DFT-PBEsol gives Au<sub>2</sub>Mn (I4/mmm) a total spin moment of 3.98 μB/formula unit.
DFT (r2SCAN) predicts that NiSb<sub>4</sub>SnZr<sub>10</sub> (I422) has a total magnetization of 0.00 μB per formula unit.
DFT-PBE predicts that Y2FeAlO6 (Fm-3m) (remark: another spin order may be lower) has a net magnetic moment of 1.0 μB/formula unit.
r2SCAN+rVV10 predicts that ferroelastic O<sub>8</sub>P<sub>2</sub>Pb<sub>3</sub> has a total spin moment of 0.00 μB per formula unit.
r2SCAN+D4 predicts that AuSbSe (Pca2<sub>1</sub>) has a magnetic moment per formula unit of 0.00 μB.
r2SCAN+U predicts that Mn2FeF6 (C2/m) has a magnetic moment per formula unit of 6.00 μB.
DFT (r2SCAN) gives Ni4Cu4Zn (I4/mmm) a magnetic moment of 0.00 μB/formula unit.
EV93 predicts that Mn2CdHgS3Se (Pm) (remark: not the ground state) has a total spin moment of 10.00 μB per formula unit.
r2SCAN+rVV10 predicts that Ba2Sc2O5 (Ima2) has a total magnetic moment of 0.00 μB/formula unit.
DFT-PBE predicts that BNd<sub>3</sub>O<sub>6</sub> (Cmc2<sub>1</sub>) (remark: 4f moments left out) has a net magnetic moment of 0.00 μB/formula unit.
r2SCAN+U gives double perovskite CrO<sub>6</sub>Sr<sub>2</sub>Ta a net magnetic moment of 0.00 μB/formula unit.
DFT (r2SCAN) gives AsCu<sub>2</sub> (P4/nmm) a net magnetic moment of 0.00 μB per formula unit.
r2SCAN+rVV10 predicts that OsSbTe (P2<sub>1</sub>/c) has a total magnetic moment per formula unit of 0.00 μB.
hybrid DFT (HSE06) predicts that AlSe<sub>2</sub>Tl (I4/mcm) has a magnetic moment of 0.00 μB/formula unit.
rev-vdW-DF2 gives beta-As<sub>2</sub>Te<sub>3</sub> (R-3m) a total magnetization of 0.00 μB per formula unit.
DFT (r2SCAN) predicts that NaSbF6 (Fm-3m) has a net magnetic moment of 0.00 μB/formula unit.